Calculated properties

DFT (r2SCAN) run on YMgSn (Pnma, no. 62) finished: states at the Fermi level per eV per atom of its element (Y 4d) = 0.99, states at the Fermi level per eV per atom of its element (Sn 5s) = 0.011, states at the Fermi level per eV per atom of its element (Sn 5p) = 0.12
r2SCAN+rVV10 run on MgMnCu₂S₄ (I4̄2m, no. 121), (100) surface, 8.0 Å film finished: net moment = 0.38 μB/atom
r2SCAN+rVV10 run on film of KF(100) (Fm3̄m) on MoS₂(0001) (R3m) finished: work of separation = 0.255 J/m², shortest distance across = 3.38 Å, interface dipole = -0.339 eV
HSE06 with spin–orbit coupling run on Ga₂Se₂S (Cc, no. 9), conduction-band electrons finished: Seebeck coefficient at 900 K (doping 1e+18 per cm³) = -453 μV/K, Seebeck coefficient at 900 K (doping 1e+19 per cm³) = -261 μV/K, Seebeck coefficient at 900 K (doping 1e+20 per cm³) = -117 μV/K
r2SCAN+rVV10 run on Ba₃Zn₂P₄ (C2/m, no. 12), at 600 K finished: median free path (heat carriers) = 16 nm, median speed (heat carriers) = 2.3 km/s, median lifetime (heat carriers) = 6.2 ps
DFT (PBEsol) run on Mo₃Os₂SiC (Fd3̄m, no. 227) finished: shear modulus = 130 GPa, Young's modulus = 345 GPa
DFT (r2SCAN) run on MoMnAs2 (Pmn21) finished: mean Bader basin volume (Mo) = 15.1 Å³, mean Bader basin volume (Mn) = 11.1 Å³, mean Bader basin volume (As) = 19.1 Å³
DFT (PBEsol) run on Co₅CuTi₆ (Cmmm, no. 65), -1% biaxial strain in the (100) plane finished: net moment = 0.23 μB/atom
r2SCAN+rVV10 run on V(110) on AlF3(10−10) (rhombohedral trifluoride structure) (remark: the interface didn't stay intact; this method failed a lab check: a work of adhesion's change between two substrates) finished: work of separation = 1.39 J/m², work of adhesion (at most twice the metal's surface energy) = 1.39 J/m², contact angle = 122 degrees
DFT (r2SCAN) run on V₆RhGa (Pm3̄, no. 200) finished: energy of formation = -0.31 eV/atom
DFT (PBEsol) run on Ta₅Cr (P4/mmm, no. 123) finished: lowest optical phonon at the zone centre (negative if imaginary) = 46.44 cm⁻¹
hybrid DFT (HSE06) run on RaS₂ (C2/c, no. 15), O on the S site, 1 in 16 finished: calculated widest gap near the Fermi level = 2.712 eV, calculated gap between filled and empty levels = 2.712 eV
DFT (r2SCAN) run on YNi₂P₂ (I4/mmm, no. 139) finished: shear modulus = 92 GPa, Young's modulus = 230 GPa
r2SCAN+rVV10 run on Tl₅Sn₃Br₁₂ (P6̄2m, no. 189) finished: field gradient Vzz (Sn) = 3.41 ×10²¹ V/m², field gradient's asymmetry (Sn) = 0.86
r2SCAN with spin–orbit coupling run on ZnScAlS₄ (Imma, no. 74) finished: r2SCAN gap with the coupling = 1.43 eV
r2SCAN+rVV10 run on C₈H₁₂O₅ (P1̄, no. 2) finished: calculated band gap = 3.23 eV
r2SCAN+rVV10 run on RbScP₂S₆ (Fdd2, no. 43) finished: distance to the next valence band = 0.03 eV
DFT (r2SCAN) run on TlAgHgF₆ (P4₂nm, no. 102) finished: energy of formation = -1.66 eV/atom
DFT (r2SCAN) run on Ba₃Al₂SnSi (Imm2, no. 44) finished: states at the Fermi level per eV per atom of its element (Ba 5d) = 0.52, states at the Fermi level per eV per atom of its element (Al 3p) = 0.25, states at the Fermi level per eV per atom of its element (Sn 5s) = 0.006, states at the Fermi level per eV per atom of its element (Sn 5p) = 0.14, states at the Fermi level per eV per atom of its element (Si 3p) = 0.14
PBEsol with spin–orbit coupling run on Heusler Au₂HfIn finished: phonon-limited resistivity at 300 K = 22.0 μΩ cm
DFT (PBEsol) run on Ag₁₂GaSn₃ (P4/mmm, no. 123), neutral Ag on the Sn site (site 1 of 2), 32-atom cell finished: density of states within about 0.4 eV of the Fermi level = 0.304 states/eV per atom
DFT (r2SCAN) run on In₆WO₁₂ (R3̄, no. 148) finished: elastic constant (C11) = 252 GPa, elastic constant (C12) = 132 GPa, elastic constant (C13) = 128 GPa, elastic constant (C33) = 291 GPa, elastic constant (C44) = 81.7 GPa, elastic constant (C14) = -15.6 GPa
DFT (r2SCAN) run on La₂AuAl₇ (P4mm, no. 99) finished: permittivity at 633 nm (ε1) = -3.0, permittivity at 633 nm (ε2) = 27
r2SCAN with spin–orbit coupling run on TlAlF₄ (C2/c, no. 15), p-type transport finished: Seebeck coefficient at 900 K (doping 1e+18 per cm³) = 843 μV/K, Seebeck coefficient at 900 K (doping 1e+19 per cm³) = 644 μV/K, Seebeck coefficient at 900 K (doping 1e+20 per cm³) = 446 μV/K, Seebeck coefficient at 900 K (doping 1e+21 per cm³) = 246 μV/K
DFT (r2SCAN) run on Nb₁₂PtIn₃ (Pmmm, no. 47) finished: absorption of a small sphere in water (400 to 700 nm) = 12 μm²/μm³, absorption of a small sphere in water (700 to 1350 nm) = 3.7 μm²/μm³
hybrid DFT (HSE06) run on gamma-Sr₃WO₆, conduction-band electrons finished: Seebeck coefficient at 900 K (doping 1e+18 per cm³) = -719 μV/K, Seebeck coefficient at 900 K (doping 1e+19 per cm³) = -521 μV/K, Seebeck coefficient at 900 K (doping 1e+20 per cm³) = -323 μV/K, Seebeck coefficient at 900 K (doping 1e+21 per cm³) = -123 μV/K
r2SCAN+U run on RbCrW₂O₈ (P3̄m1, no. 164) finished: distance to the next valence band of its spin = 0.05 eV
DFT (r2SCAN) run on LaIrSb (P-62m) finished: field gradient Vzz (La) = -5.85 ×10²¹ V/m², quadrupole coupling size (La) = 29.2 MHz, highest NQR line (La) = 6.21 MHz, field gradient Vzz (Sb) = 13.4 ×10²¹ V/m², field gradient's asymmetry (Sb) = 0.22
AM05 run on hexagonal FeGe (P6/mmm, no. 191) finished: net moment = 0.64 μB/atom; vs measured: FeGe (B20, P213): saturation moment per atom = 0.5 μB (bulk, field-saturated helimagnet)
r2SCAN+U run on AmGe₂VO₇ (C2, no. 5) finished: calculated least direct gap = 0.58 eV, calculated band gap with spin-orbit coupling = 0.39 eV
DFT (r2SCAN) run on La4CoPd (C2/c) finished: net moment = 0.04 μB/atom
r2SCAN+rVV10 run on IrTe6Cl3 (R-3c), at 300 K finished: lattice thermal conductivity = 1.5 W/(m K), isotopically pure lattice thermal conductivity = 1.5 W/(m K), lattice thermal conductivity in 100 nm grains = 1.2 W/(m K), lattice thermal diffusivity = 1.1 mm²/s, isochoric heat capacity = 1.37 MJ/(m³ K), heat capacity weighted anharmonic linewidth percent of frequency = 2.7